compound	symmetry	theory	result
Rh$_{2}$Al$_{3}$	#164	hybrid DFT (HSE06)	cell volume V (5 atoms) 75.79 Å³
SrAlGe	#187	DFT-PBEsol	volume of the conventional unit cell 74.10 Å³; number of formula units Z 1
CaYPd$_{2}$	#123	DFT (r2SCAN)	unit-cell volume 85.24 Å³; number of atoms in the cell 4
SnSiTe$_{3}$	#162	r2SCAN+rVV10	volume of the unit cell (10 atoms) 314.8 Å³
MnCo2In	Fm-3m	DFT (r2SCAN)	unit-cell volume (16 atoms) 216.6 Å³
ZrGe2SiO8	Pmmm	DFT-PBE	unit-cell volume (12 atoms) 123.7 Å³
AgCdAlTe3	Cc	HSE06+D3	volume of the conventional unit cell 733.9 Å³; number of formula units Z 4
CaYCuS$_{3}$	#62	DFT (r2SCAN)	cell volume V 495.4 Å³; number of atoms in the cell 24; volume per atom 20.64 Å³
chalcopyrite zinc tin arsenide	#122	DFT (LDA)	unit cell volume 388.6 Å³; number of formula units Z 4
TaMoN$_{2}$	#12	DFT-PBE	conventional cell volume 252.5 Å³; number of atoms in the cell 24; volume per atom 10.52 Å³
V$_{7}$SbO$_{20}$	#1	r2SCAN+rVV10	volume of the unit cell (28 atoms) 353.9 Å³
Ag$_{2}$Au$_{3}$In	#155	DFT (r2SCAN)	cell volume (hexagonal axes, Z = 3) 324.0 Å³